Simulation summary

At the HSE06 with spin–orbit coupling level, Sr₆N₂Te₃ (I4/mmm) shows a undoped Seebeck coefficient (a, 900 K) of -390 μV/K and a undoped Seebeck coefficient (c, 900 K) of -159 μV/K.
According to r2SCAN with spin–orbit coupling, TeSe₂ (P2₁) (remark: The undoped crystal's own electrons and holes change the coefficient by 10 μV/K or more up to 10¹⁸ per cm³ at 900 K, and the second set's often at heavier doping and lower temperature too. Those values hang on the gap, and on giving electrons and holes the same relaxation time. r2SCAN usually makes a gap too narrow. HSE06 gives these bands a gap of 1.25 eV) has a undoped Seebeck coefficient (best conducting, 600 K) of 299 μV/K, a undoped Seebeck coefficient (best conducting, 900 K) of 220 μV/K, a undoped Seebeck coefficient (second, 900 K) of 51 μV/K, a undoped Seebeck coefficient (third, 600 K) of 267 μV/K and a undoped Seebeck coefficient (third, 900 K) of 195 μV/K.
At the HSE06 with spin–orbit coupling level, Cu₂CdGeTe₃Se (Cm) shows a undoped Seebeck coefficient (third, 300 K) of -347 μV/K, a undoped Seebeck coefficient (third, 600 K) of -216 μV/K and a undoped Seebeck coefficient (third, 900 K) of -158 μV/K.
At the r2SCAN with spin–orbit coupling level, the silver tin telluride Ag₂SnTe₃ (Cmc2₁) (remark: The undoped crystal's own electrons and holes change the coefficient by 10 μV/K or more up to 10¹⁸ per cm³ at 300 K, up to 10¹⁹ at 600 K and up to 10²⁰ at 900 K, and the second set's often at heavier doping and lower temperature too. Those values, of which some even have their sign reversed, hang on the gap, and on giving electrons and holes the same relaxation time. r2SCAN usually makes a gap too narrow. HSE06 gives these bands a gap of 0.38 eV) shows a undoped Seebeck coefficient (a, 300 K) of -179 μV/K, a undoped Seebeck coefficient (a, 600 K) of -168 μV/K, a undoped Seebeck coefficient (a, 900 K) of -152 μV/K, a undoped Seebeck coefficient (b, 300 K) of -120 μV/K, a undoped Seebeck coefficient (b, 600 K) of -74 μV/K and a undoped Seebeck coefficient (b, 900 K) of -17 μV/K.
At the r2SCAN with spin–orbit coupling level, Ag₂HgSiTeSe₃ (Cm) (remark: The undoped crystal's own electrons and holes change the coefficient by 10 μV/K or more up to 10¹⁹ per cm³ at 600 K and up to 10²⁰ at 900 K, and the second set's often at heavier doping and lower temperature too. Those values, of which some even have their sign reversed, hang on the gap, and on giving electrons and holes the same relaxation time. r2SCAN usually makes a gap too narrow. HSE06 gives these bands a gap of 0.81 eV) shows a undoped Seebeck coefficient (third, 300 K) of -475 μV/K, a undoped Seebeck coefficient (third, 600 K) of -263 μV/K and a undoped Seebeck coefficient (third, 900 K) of -179 μV/K.
According to r2SCAN with spin–orbit coupling, BaSn (Cmcm) (remark: The undoped crystal's own electrons and holes change the coefficient by 10 μV/K or more up to 10²⁰ per cm³ at 300 K, up to 10²⁰ at 600 K and up to 10²¹ at 900 K, and the second set's often at heavier doping and lower temperature too. Those values, of which some even have their sign reversed, hang on the overlap, and on giving electrons and holes the same relaxation time. r2SCAN can close a real gap. HSE06 gives these bands no gap) has a undoped Seebeck coefficient (300 K) of -5 μV/K, a undoped Seebeck coefficient (600 K) of -8 μV/K and a undoped Seebeck coefficient (900 K) of -16 μV/K.
At the r2SCAN with spin–orbit coupling level, C₂₀H₁₂FeN₈Pt (P1̄) shows a undoped Seebeck coefficient (best conducting, 900 K) of 831 μV/K, a undoped Seebeck coefficient (second, 900 K) of 892 μV/K and a undoped Seebeck coefficient (third, 900 K) of 94 μV/K.
At the r2SCAN with spin–orbit coupling level, zinc-blende Ge₀.₅Si₀.₅ (remark: The undoped crystal's own electrons and holes change the coefficient by 10 μV/K or more up to 10¹⁹ per cm³ at 900 K, and the second set's often at heavier doping and lower temperature too. Those values hang on the gap, and on giving electrons and holes the same relaxation time. r2SCAN usually makes a gap too narrow. HSE06 gives these bands a gap of 1.04 eV) shows a undoped Seebeck coefficient (600 K) of -34 μV/K and a undoped Seebeck coefficient (900 K) of -16 μV/K.